Computed values

* VFeCoGa intermetallic (P4/nmm): PBEsol (remark: doubtful) energy per atom referenced to the F-43m atomic arrangement -20.91 meV atom⁻¹